{"compound": "Sc4Zn3Ge", "space_group": "R-3m", "method": "r²SCAN", "λ_dip (reflectance) [nm]": 430, "reflectance R(λ_dip) [%]": 47}
{"compound": "In₄LaSr", "space_group": "F-43m", "method": "r²SCAN", "λ_dip (reflectance) [nm]": 580, "reflectance R(λ_dip) [%]": 52}
{"compound": "AlNbZr₂", "space_group": "P4/mmm", "method": "r²SCAN", "λ_dip (reflectance) [nm]": 610, "reflectance R(λ_dip) [%]": 50}
{"compound": "CuPdSb₂Sr", "space_group": "I-4m2", "method": "r²SCAN", "λ_dip (reflectance) [nm]": 560, "reflectance R(λ_dip) [%]": 44}
{"compound": "As₃Zr₄", "space_group": "I-43d", "method": "r²SCAN", "λ_dip (reflectance) [nm]": 420, "reflectance R(λ_dip) [%]": 36}
{"compound": "RhRuScZr", "space_group": "F-43m", "method": "r²SCAN", "λ_dip (reflectance) [nm]": 420, "reflectance R(λ_dip) [%]": 39}
{"compound": "AgIrMg₃", "space_group": "Cmcm", "method": "r²SCAN", "λ_dip (reflectance) [nm]": 480, "reflectance R(λ_dip) [%]": 48}
{"compound": "CNb₂Se", "space_group": "P6₃/mmc", "method": "r²SCAN", "λ_dip (reflectance) [nm]": 420, "reflectance R(λ_dip) [%]": 36}
{"compound": "Cu2Al3", "space_group": "R-3m", "method": "r²SCAN", "λ_dip (reflectance) [nm]": 420, "reflectance R(λ_dip) [%]": 70}
{"compound": "La3Pt4Sn4", "space_group": "Immm", "method": "r²SCAN", "λ_dip (reflectance) [nm]": 450, "reflectance R(λ_dip) [%]": 36}
{"compound": "BaCa₂Mg", "space_group": "I4/mmm", "method": "r²SCAN", "λ_dip (reflectance) [nm]": 540, "reflectance R(λ_dip) [%]": 44}
{"compound": "AgZn₁₁Zr", "space_group": "C2/m", "method": "r²SCAN", "λ_dip (reflectance) [nm]": 530, "reflectance R(λ_dip) [%]": 55}
{"compound": "Ga₃RhScSi₂Y₂", "space_group": "Amm2", "method": "r²SCAN", "λ_dip (reflectance) [nm]": 550, "reflectance R(λ_dip) [%]": 47}
{"compound": "B₂Ir₃Sm", "space_group": "P6/mmm", "method": "r²SCAN", "λ_dip (reflectance) [nm]": 430, "reflectance R(λ_dip) [%]": 44}
{"compound": "CaGaO₅Te", "space_group": "C2/c", "method": "r²SCAN", "λ_dip (reflectance) [nm]": 710, "reflectance R(λ_dip) [%]": 8}
{"compound": "BaCaGa2Si2", "space_group": "P63/mmc", "method": "r²SCAN", "λ_dip (reflectance) [nm]": 710, "reflectance R(λ_dip) [%]": 33}
{"compound": "CGeTaV", "space_group": "P-6m2", "method": "r²SCAN", "λ_dip (reflectance) [nm]": 560, "reflectance R(λ_dip) [%]": 49}